Simulation summary

According to DFT-r2SCAN, the Al 2p core level of chalcopyrite InAlAs2 (I-42d) (reference: aluminium, in space group 225) has a binding energy relative to the valence band maximum of 72.75 eV, a core-electron binding energy shift (ΔCEBE) of 0.05 eV, an initial-state core-level shift of -0.55 eV and a BE shift due to core-hole screening of 0.60 eV.
At the mBEEF level, NiCo3B2 (Fmm2, orthorhombic) shows a DOS near EF (about ±0.4 eV) of 0.589 states/eV per atom, an electron spin polarization in an energy window around EF of -40.30 % and a max. atomic spin moment ms of 1.334 μ_B.
According to DFT-r2SCAN, Li2Nd2Si3 (Cmcm, orthorhombic) has an average net Bader charge per Li atom of 0.83 e, an average net Bader charge per Nd atom of 1.41 e and an average net Bader charge per Si atom of -1.49 e.
At the HSE06+SOC level, electrons in Ba2SnTe2S2 (P2_1/m, monoclinic) shows a thermopower at 600 K for a doping level of 1e+18 cm⁻³ of -512 μV/K, a thermopower at 600 K for a doping level of 1e+19 cm⁻³ of -317 μV/K, a thermopower at 600 K for a doping level of 1e+20 cm⁻³ of -145 μV/K and a thermopower at 600 K for a doping level of 1e+21 cm⁻³ of -60 μV/K.
At the DFT-r2SCAN level, Al4NPAs2 (P-4m2) (remark: without LO-TO splitting) shows a highest phonon wavenumber at q = 0 (without LO–TO splitting) of 528 cm⁻¹.
According to DFT-HSE06, Ca7SBr12 (R-3, rhombohedral) has a computed E_gap of 5.48 eV.
According to rev-vdW-DF2, CrSCl (P3m1, trigonal) (at 2 gigapascals) has an a-axis lattice constant of 3.381 angstrom, a c lattice constant of 5.546 angstrom, a crystallographic density Dx of 3.614 g/cm³, a mean distance to the closest neighbouring atom of 2.359 angstrom, a d_min(Cr–first shell) of 2.309 angstrom and a d_max from Cr to its first coordination shell of 2.458 angstrom.
According to DFT (LDA), URh2Ge2 (I4/mmm) (+2.4% uniaxial strain along [100]) has a net spin moment of 0.00 μB per atom.
At the DFT-r2SCAN level, Ta4ZnGeC2 (P-6m2, hexagonal) shows an average imaginary part of the interband relative permittivity (800–2500 nm) of 45.
According to r2SCAN with HSE06 band edges, F on S's site in CuAuIn2S4 (Fmm2) (site 8d at 0.22 0 0.86, in the growth that favours it most) has a defect formation energy of the +1 charge state for EF at the valence band edge of -0.02 eV and a defect formation energy of the -1 charge state for EF at the valence band edge of 3.05 eV.
According to r2SCAN+rVV10, 1T-ZrTe2 (P-3m1, trigonal) has an average linear thermal expansivity at room temperature of 15.7 10⁻⁶/K, a full-QHA average linear expansion coefficient α at room temperature of 17.7 10⁻⁶/K, an electronic thermal expansion coefficient αel of -0.3 10⁻⁶/K, a Gruneisen constant at room temperature of 0.90, a (∂P/∂T)_V at room temperature of 1.2 MPa/K and a zero-point volume expansion of 0.36 % of volume.
At the r2SCAN+DMFT at 600 K with a fixed double counting, paramagnetic level, Ni2Pd11Sb2 (C2/m, monoclinic) (double counting: fixed, bands: r2scan, kelvin: 600) shows a paramagnetic DMFT band gap of 0.0 eV, a largest long-lived local moment along one axis in paramagnetic DMFT of 0.75 μ_B and a maximum DMFT instantaneous local moment √⟨m_z²⟩ of 1.03 μ_B.
At the DFT-r2SCAN level, HfFeC (P-62m, hexagonal) shows an electronic density of states at the Fermi level N(EF) of 0.30 per eV per atom.
According to DFT-HSE06, CsNaCrCl6 (P312, trigonal) (remark: doubtful: the run may have ended in a false, metastable or unconverged electronic or spin state) has a DOS near EF (about ±0.2 eV) of 0.564 states/eV per atom and an electron spin polarization in an energy window around EF of 99.60 %.
At the HSE06+BSE level, SrZrSbPO8 (Cm, monoclinic) shows an Eb (lowest direct exciton) of 1.477 eV, an optical gap (lowest bright exciton) of 3.416 eV and a n(589 nm) with excitonic effects of 1.866.
According to WC, Hf2S (P6_3/mmc, hexagonal) (under uniaxial strain of -2.4% in the [1-100] direction, other dimensions fixed) (remark: doubtful) has a DOS near EF (about ±0.2 eV) of 0.510 states/eV per atom.
At the BEEF-vdW level, TiNbGe2As2 (P4mm, tetragonal) shows an average volume per atom of 17.1 Å3/atom.
At the DFT-r2SCAN level, Mg2In5Bi (Pbam, orthorhombic) shows a size of the Bi NMR quadrupolar coupling CQ of 381 MHz and a highest Bi NQR frequency of 62.7 MHz.
According to DFT-r2SCAN, La2Y3Pt2 (C2/m, monoclinic) has an elastic stiffness constant C44 of 24.1 GPa, an elastic stiffness constant C55 of 22.7 GPa, an elastic stiffness constant C66 of 25.4 GPa, an elastic stiffness constant C15 of 0.1 GPa, an elastic stiffness constant C25 of -1.8 GPa and an elastic stiffness constant C35 of -2.9 GPa.
At the SOGGA level, a neutral missing Sn atom (next to 2 Sn) in Sr3AuSn3 (P-1, triclinic) (28-atom cell, μi = μi(pure element)) (remark: doubtful: it includes the strain energy of another functional's geometry) shows an E_form of 1.91 eV.
According to DFT-r2SCAN, LiEu(SO4)2 (P-4n2, tetragonal) has an O 2p orbital occupancy per atom of 4.8 and a VBM-referenced center of mass of the occupied O 2p partial DOS of -2.73 eV.
According to DFT-HSE06, beta-WCl6 has a computed Eg (direct) of 2.40 eV, a bandgap calculated with spin–orbit coupling (SOC) of 2.35 eV and a computed direct band gap with SOC of 2.35 eV.
According to r2SCAN+rVV10, SbTeSe (C2/m) has an average atomic basin volume of antimony from Bader analysis of 24.0 Å³, an average atomic basin volume of tellurium from Bader analysis of 36.0 Å³ and an average atomic basin volume of selenium from Bader analysis of 31.5 Å³.
According to r2SCAN+rVV10 and r2SCAN, TlTmS2 (R-3m, rhombohedral) has a Frohlich constant for electrons of 2.27, an electron polaron stabilization energy of 66 meV, a conduction-band polaron mass of 1.5 m_e, a hole–LO-phonon Fröhlich coupling αh of 1.45, a h⁺ polaron binding energy of 42 meV and a polaron-renormalized hole effective mass of 0.46 m_e.